First-principles data

BaLaMgRuO6 (F-43m), gap: HSE06, wavelength: 390, period: 100, width: 30, height: 150; r2SCAN with the gap of HSE06, with independent particles; real part of the film's complex refractive index at 390 nm: 2.55; k_film(390 nm): 0.60